Computed values

With DFT (r2SCAN), we obtain for Y5N3S2 (R-3m) a minimum plasma energy over polarizations of 2.47 eV, a ratio of the two largest principal plasma energies (smaller/larger) of 1, a flat-surface solar absorptance of 54 %, a T_vis (daylight, 200 nm thick film) of 13 %, a localized surface plasmon resonance quality factor −ε1/ε2 at 555 nm of 0.00 and an optical reflectivity at a wavelength of 555 nm of 4 %.